Calculations on Ca₂PN₃ (Cmc2₁, orthorhombic) with DFT-r2SCAN yield a net moment per formula unit of 0.00 μB.
Calculations on Rb₄Ba₅W₇O₂₈ (P2, monoclinic) with DFT-r2SCAN yield a net moment per formula unit of 0.00 μB.
With r²SCAN+U, we obtain for Ba₃Ni₂PtO₉ (Pnma, orthorhombic) a net moment per formula unit of 0.00 μB.
With DFT (LDA), we obtain for Cu3Co4Si (I4/mmm) (remark: another spin order may be lower) a net moment per formula unit of 3.04 μB.
Calculations on CuMoI₄ (Pmc2₁, orthorhombic) with HSE06+D3 yield a net moment per formula unit of 0.00 μB.
With BEEF-vdW, we obtain for UPd₂Ge₂ (I4/mmm, tetragonal) (remark: not the ground state) a net moment per formula unit of 2.69 μB.
With DFT-PBEsol, we obtain for HfNbNi2Si4 (P4mm) (remark: doubtful) a net moment per formula unit of 0.00 μB.
Calculations on Nb₂Pd₃S₈ (Pbam, orthorhombic) with DFT-r2SCAN yield a net moment per formula unit of 0.00 μB.
Calculations on Li₂Al₂Te₃Se (C2, monoclinic) with r²SCAN+rVV10 yield a net moment per formula unit of 0.00 μB.
With TM, we obtain for CrWN₂ (Cm, monoclinic) a net moment per formula unit of 0.00 μB.
Calculations on Fe₆Ga (R3̄m, rhombohedral) with r²SCAN+rVV10 yield a net moment per formula unit of 15.15 μB.
With r²SCAN+rVV10, we obtain for Cs₂ZnSiTe₄ (P2/c, monoclinic) a net moment per formula unit of 0.00 μB.
With rev-vdW-DF2, we obtain for CrPtSe₄ (P2/m, monoclinic) (remark: another spin order may be lower) a net moment per formula unit of 2.54 μB.
Calculations on Ni₅TlF₁₂ (Cmmm, orthorhombic) with DFT-r2SCAN (remark: another spin order may be lower) yield a net moment per formula unit of 1.46 μB.
Calculations on InSbS₃ (P2₁/m, monoclinic) with optB86b-vdW yield a net moment per formula unit of 0.00 μB.
With r²SCAN+U, we obtain for Sr₇Cu₈SnO₁₆ (C2, monoclinic) (remark: the magnetic order is undecided) a net moment per formula unit of 0.75 μB.
With DFT-r2SCAN, we obtain for Mg₃Mn₃Fe₁₀As₈ (P4mm, tetragonal) a net moment per formula unit of 15.64 μB.
Calculations on ScCrWO₆ (P321, trigonal) with PBE+U (remark: another spin order may be lower) yield a net moment per formula unit of 3.00 μB.
Calculations on MnTa (Cmmm, orthorhombic) with DFT-r2SCAN (remark: another spin order may be lower) yield a net moment per formula unit of 0.98 μB.
Calculations on UFeRuSi₂ (P4/nmm, tetragonal) with DFT-r2SCAN yield a net moment per formula unit of 0.00 μB.
With DFT-HSE06, we obtain for NaMoGa2F6 (Fm-3m) (remark: another spin order may be lower) a net moment per formula unit of 3.0 μB.
With r²SCAN+rVV10, we obtain for ZnSe (P4/nmm) a net moment per formula unit of 0.00 μB.
With DFT-r2SCAN, we obtain for ThMgIr (P6̄2m, hexagonal) a net moment per formula unit of 0.00 μB.
Calculations on YAlSiO5 (P21/c) with DFT-r2SCAN yield a net moment per formula unit of 0.00 μB.